Computed values

## In3PdLa4 (P4/mmm, #123)
r2SCAN results
ħω_p: 3.51 eV
rms band velocity at the Fermi level: 4.34 ×10⁵ m/s
resistivity–mean free path product (ρλ): 20.0 ×10⁻¹⁶ Ω m²
plasma frequency along the direction where it is lowest: 3.02 eV
ωp,max: 3.73 eV
ρλ along the most favorable axis: 17.1 ×10⁻¹⁶ Ω m²

## a-B0.63C0.07N0.12H0.18 (1.759 g/cc)
r2SCAN+rVV10 results
remark: a learned potential made the glass
minimum thermal conductivity at 300 K (Cahill-Pohl model): 1.8 W/mK
Cahill-Pohl minimum thermal conductivity at high temperature: 2.9 W/mK
longitudinal wave velocity: 10.2 km/s
transverse speed of sound: 6.11 km/s

## HgPbNa2Cl6 (R3, #146), +1.5% strain along the [1-100] axis, no transverse cell relaxation
PBEsol results
static dielectric constant κ: 13.0

## Sr7GeN6 (Pbcn), interstitial N
HSE06 results
remark: further charges may be stable
(3+/+) transition level above the valence band: 0.13 eV
(3+/+) transition level below the conduction band: 2.02 eV
(+/0) donor level above the valence band: 1.35 eV
(+/0) donor level below the conduction band: 0.80 eV

## Sc10Ga3Te3 (P-62m)
r2SCAN results
average partial charge on scandium by Bader partitioning: 1.24 e
average partial charge on gallium by Bader partitioning: -2.29 e
average partial charge on tellurium by Bader partitioning: -1.86 e

## BaSrFe2O6 (P4/mmm), +6.75% shear strain between [001] and [100]
vdW-DF results
remark: doubtful
electron spin polarization in an energy window around EF: -24.67 %

## RuLaCa2O6 (P-1, #2)
r2SCAN results
volume: 13.3 Å^3/atom

## Mg30ZnCoO32 (P4/mmm)
r2SCAN+U results
electric field gradient Vzz at Zn: -0.33 ×10²¹ V/m²
ηQ(Zn): 0.16
Zn quadrupolar coupling constant CQ (absolute value): 0.981 MHz
highest Zn NQR frequency: 0.293 MHz
electric field gradient Vzz at Co: 10.6 ×10²¹ V/m²
ηQ(Co): 0.12

## orthorhombic CaTiO3 (Pnma)
r2SCAN results
Ti quadrupolar coupling constant CQ (absolute value): 3.28 MHz
highest Ti NQR frequency: 0.652 MHz

## AgLaSrSe3 (P21/m, #11)
r2SCAN+rVV10 results
stiffness matrix element C11: 54.3 GPa
stiffness matrix element C12: 30.7 GPa
stiffness matrix element C13: 25.6 GPa
stiffness matrix element C22: 102 GPa
stiffness matrix element C23: 31.7 GPa
stiffness matrix element C33: 63.5 GPa

## monocalcium aluminate-II
HSE06 results
heat of formation: -3.16 eV per atom
lab value: formation enthalpy -2327 kJ/mol, or -3.445 eV/atom (298 K)

## InCu4Ba2Ge3 (P-4m2, #115)
r2SCAN results
shortest Cu–Ge distance: 2.53 Å
shortest Cu–In distance: 2.65 Å
shortest Ba–Cu distance: 3.36 Å

## TbLiSe2 (R-3m, #166), arsenic dopant on a selenium site
HSE06 results
remark: further charges may be stable; 4f levels left out
(3+/0) transition level above the valence band: 0.36 eV
(3+/0) transition level below the conduction band: 1.94 eV
(0/−) acceptor level above the valence band: 0.68 eV
(0/−) acceptor level below the conduction band: 1.62 eV

## UFeSe3 (Cmcm, #63)
r2SCAN results
E_hull: 34 meV per atom
cohesive energy: 4.61 eV per atom
density: 8.02 g/cm^3
energy of formation including the spin-orbit interaction: -1.067 eV per atom

## La3In2Ga4 (C2/m)
r2SCAN results
reflectivity for light of wavelength 450 nm: 48 %
reflectivity for light of wavelength 550 nm: 45 %
reflectivity for light of wavelength 633 nm: 46 %
reflectivity for light of wavelength 650 nm: 46 %

## CoMgSb (R-3m, #166)
r2SCAN results
calculated band-gap energy: 0.00 eV